First-principles data

Formula  Space group  Functional  Remark  Result
ScAu3  Pmmn, No. 59  PBEsol  -  unit cell volume 139.1 Å³; number of atoms in the cell 8
Ag2PdSn  Pm  MACE-MPA-0 (machine-learned potential)  -  unit cell volume (Z = 2) 146.9 Å³
TiNbN2  P4/mmm, No. 123  PET-MAD-S 1.6 (machine-learned potential)  -  unit cell volume 40.76 Å³; number of atoms in the cell 4
Kr (krypton)  P6_3/mmc, No. 194  r2SCAN+D3(BJ)  -  unit cell volume 92.64 Å³; number of atoms in the cell 2; volume per atom 46.32 Å³
HfW  P4/nmm, No. 129  HSE06  -  volume of the unit cell 75.47 Å³; number of atoms in the cell 4
Hf2CO  R-3m, No. 166  MACE-MPA-0 (machine-learned potential)  -  volume of the conventional unit cell (hexagonal axes) 146.3 Å³; number of atoms in the cell 12
Li2MnN2  P-3m1, No. 164  r²SCAN  -  unit cell volume 41.15 Å³; number of formula units Z 1; volume per atom 8.230 Å³
FeCoPt2  P4/mmm  r²SCAN  -  unit cell volume 54.63 Å³; number of formula units Z 1
ZrNbCGe  P-3m1, No. 164  SG4  -  unit-cell volume 120.2 Å³; number of atoms in the cell 8
Cs4PI  C2/m, No. 12  PBEsol  doubtful: it relaxed to a cell whose proportions differ from the given one's by over 8%  unit cell volume (Z = 2) 643.9 Å³
Nb2WGe2  P4/mbm  r2SCAN+SOC  -  cell volume 161.7 Å³; number of formula units Z 2
CaHfSb  P4/nmm, No. 129  optB88-vdW  -  conventional cell volume 156.2 Å³; number of atoms in the cell 6